First-principles data

With HSE06, we obtain for the (001) surface of Cd4TeSe3 (Pmm2) (ending in half a plane of Cd over TeSe, from the bulk band edges) a surface electron affinity of 4.3 eV. With HSE06, we obtain for the (001) surface of Ag₂CdZn₃Ga₂S₈ (P1, No. 1) (S-terminated, with CdZn beneath, from the bulk band edges) a surface electron affinity of 4.0 eV. Calculations on the (100) surface of Ag₂S₃ (Fdd2, No. 43) (9.0 Å thick) with PBEsol yield a surface electron affinity of 4.7 eV. Calculations on the (100) surface of Ba₄In₆O₁₃ (Iba2, No. 45) (terminated by a half layer of O, with O beneath, from the bulk band edges) with r²SCAN yield a surface electron affinity of 4.5 eV. Calculations on the (11-20) surface of PbAl₂ZrO₆ (P-3m1, No. 164) (3.4 Å thick) with HSE06 yield a surface electron affinity of 2.0 eV. Calculations on the (30-1) surface of HgCdSe₂ (Cm, No. 8) (HgCdSe₂-terminated, with HgCdSe₂ beneath, from the bulk band edges) with r2SCAN+rVV10 yield a surface electron affinity of 5.6 eV. With HSE06, we obtain for the (010) surface of CsGaCl₃ (P-1, No. 2) (19.9 Å thick) a surface electron affinity of 1.5 eV. Calculations on the (011) surface of y-Y₂Si₂O₇ (O-terminated, with O beneath, from the bulk band edges) with r²SCAN yield a surface electron affinity of 2.1 eV.